F-43m LiAlGe(110) on Pn-3m Cu₂O(110) by r²SCAN+rVV10 with HSE06 band edges => VBM of LiAlGe relative to Cu₂O 0.98 eV, CBM of LiAlGe relative to Cu₂O -0.65 eV
Bi2 Mo3 O12 (space group P2₁/c, No. 14), vacant bismuth site, site 4e at 0.09 0.13 0.42 by hybrid DFT (HSE06) (remark: further charges may be stable) => charge-state transition level (2+/1+) referenced to the VBM 0.78 eV, charge-state transition level (2+/1+) under the CBM 2.91 eV, charge-state transition level (1+/3-) referenced to the VBM 1.23 eV, charge-state transition level (1+/3-) under the CBM 2.45 eV
Co2 Nb4 Ni1 Se12 (space group C2/m, No. 12) by r²SCAN+rVV10 => atomic volume 21 Å^3/atom
Ag3 Ba5 Sr1 (space group C2/m, No. 12) by DFT (r2SCAN) => average QTAIM charge of Ba 0.81 e, average QTAIM charge of Sr 1.03 e, average QTAIM charge of Ag -1.69 e
Li6 Mg1 Pb2 (space group P-3m1, No. 164) by DFT (r2SCAN) => unscreened free-carrier plasma energy ħω_p 3.15 eV, minimum principal-axis bare plasma energy ħω_p,min 2.66 eV, position of the lowest plasmon resonance 11.45 eV, fraction of incident sunlight absorbed by an opaque specimen 46 %, daylight transmission at 10 nm thickness 18 %, hyperbolic spectral bandwidth Δ(ħω) 0.14 eV
Fe1 Ni4 (space group I4/m, No. 87), transition: Curie by r²SCAN linear response, Monte Carlo => Curie temperature from linear-response exchange parameters 1280 K [measured: Fe1 Ni4 (cubic, Fm-3m): Curie temperature 815 K]
W2SiGe (space group Pmmm) by vdW-DF-cx => computed energy gap 0.0 eV
beta-TeO₂, hydrogen interstitial, in the growth that favours it most by r²SCAN+rVV10 with HSE06 band edges (remark: further charges may be stable) => formation energy at the VBM for charge state +1 -1.22 eV, formation energy at the VBM for charge state -1 4.56 eV
C4H12CuN2O4 (space group P21/c) by r²SCAN+rVV10 shifted to the HSE06 gap => photon energy hν at the 1 per micron onset of direct absorption 4.81 eV, computed blueshift of the absorption onset from the bandgap 0.89 eV, photon energy hν at the 10 per micron onset of direct absorption 6.15 eV, direct-transition absorption coefficient α(589 nm) 0.00 per μm, η_max of an ideal 0.5 μm thick solar cell (direct transitions only) 0.0 %
Ba1 Mn2 O3 (space group Immm, No. 71) by r²SCAN+U => stiffness coefficient c11 146 GPa, stiffness coefficient c12 86.8 GPa, stiffness coefficient c13 71.3 GPa, stiffness coefficient c22 184 GPa, stiffness coefficient c23 89.1 GPa, stiffness coefficient c33 200 GPa
Cr1 In1 O2 (space group C2/m, No. 12) by DFT (r2SCAN) => atomic volume 13 Å^3/atom
AgTa3O8 (space group Ibam), at 600 K by DFT (r2SCAN) => wavenumber below which vibrational modes carry 50% of the heat current 127 1/cm, wavenumber below which vibrational modes carry 90% of the heat current 704 1/cm